Simulation summary

r²SCAN predicts that orthorhombic GeNi₅ [Cmme] has a total magnetic moment of 0.00 μB per formula unit.
r²SCAN predicts that monoclinic Ca₃IrLa [C2/m] has a total magnetic moment of 0.00 μB per formula unit.
r²SCAN predicts that elpasolite Cs₂CuF₆K (remark: other calculations of this phase find no net moment) has a total magnetic moment of 2.0 μB per formula unit.
r²SCAN+rVV10 predicts that LaZn2PN4 [I-42m] has a total magnetic moment of 0.00 μB per formula unit.
r²SCAN predicts that cubic CuKSe₄ [P2₁3] has a total magnetic moment of 0.00 μB per formula unit.
mBEEF predicts that RbNdO2 [R-3m] (remark: other calculations of this phase find no net moment) has a total magnetic moment of 3.0 μB per formula unit.
r²SCAN predicts that tetragonal NNi₂ [P4/mmm] has a total magnetic moment of 0.00 μB per formula unit.
r²SCAN gives cubic Ge₄Mn₃NaO₁₂ [Im3̄] (remark: the magnetic order is undecided) a total magnetic moment of 4.67 μB per formula unit.
r²SCAN predicts that tetragonal As₂Pd₂Sr [I4/mmm] has a total magnetic moment of 0.00 μB per formula unit.
BLYP gives SrNiPt3S5O3 [Cm] (remark: another spin order may be lower) a total magnetic moment of 1.97 μB per formula unit.
HSE gives defect chalcopyrite CdGa₂Se₄ [I4̄] a total magnetic moment of 0.00 μB per formula unit.
r²SCANh gives tetragonal Li₂MnO₄Ti [P4₁22] a total magnetic moment of 0.00 μB per formula unit.